compound  space group  functional  result
Al2O2ClF  P2_1/m, No. 11  vdW-DF-cx  layer exfoliation energy 14.6 meV Å⁻²
NbNS  P21/m  r²SCAN+rVV10  layer exfoliation energy 20.8 meV Å⁻²
NbOBr2  C2  r²SCAN+rVV10  layer exfoliation energy 14.7 meV Å⁻²
YLaO2I2  P4mm, No. 99  r²SCAN+D4  layer exfoliation energy 12.1 meV Å⁻²
SnIn3Cl5  Pc, No. 7  r²SCAN+rVV10  layer exfoliation energy 14.7 meV Å⁻²
RhC4N3  Fmmm, No. 69  r²SCAN+rVV10  layer exfoliation energy 17.8 meV Å⁻²
HgPb2Br6  C2/m, No. 12  optB86b-vdW  layer exfoliation energy 14.7 meV Å⁻²
NbHSe2  P6_3/mmc, No. 194  optB88-vdW  layer exfoliation energy 24.0 meV Å⁻²
ReNbO4Cl4  Amm2, No. 38  r²SCAN+rVV10  layer exfoliation energy 11.3 meV Å⁻²; electron affinity χ of an isolated single layer 6.19 eV
La2GeI2  R-3m, No. 166  vdW-DF3-opt2  layer exfoliation energy 13.8 meV Å⁻²
HBO2 (metaboric acid)  P2_1, No. 4  r²SCAN+rVV10  layer exfoliation energy 34.8 meV Å⁻²
2H-molybdenum diselenide  P6_3/mmc, No. 194  r²SCAN+D4  layer exfoliation energy 19.7 meV Å⁻²
GeWO4  Pmmn, No. 59  r²SCAN+D4  layer exfoliation energy 17.7 meV Å⁻²
MoSeS (molybdenum sulfide selenide)  R-3m, No. 166  r²SCAN+D4  layer exfoliation energy 19.8 meV Å⁻²
Cd2SI2  P3m1, No. 156  r²SCAN+D3  layer exfoliation energy 21.7 meV Å⁻²
Rb2O (rubidium oxide)  R-3m, No. 166  r²SCAN+rVV10  layer exfoliation energy 10.8 meV Å⁻²